r²SCAN+rVV10 predicts that TlFeBr4 (space group Pnna) has a magnetic moment of 0.00 μB/formula unit.
revPBE predicts that MnGe2 (space group I4/mcm) (remark: other calculations of this phase find no net moment) has a magnetic moment of 1.60 μB/formula unit.